Calculated properties

When tantalum(IV) sulfide (TaS₂) (space group R3̄m, rhombohedral) is calculated with r2SCAN+rVV10, the percent a-axis strain at 1% volumetric strain is 0.13 and the percentage change in lattice constant c for a volume change of 1% is 0.74.

When Cr1 O6 Te1 Y1 (space group P3̄1c, trigonal) is calculated with r2SCAN+U, the percent a-axis strain at 1% volumetric strain is 0.23 and the percentage change in lattice constant c for a volume change of 1% is 0.54.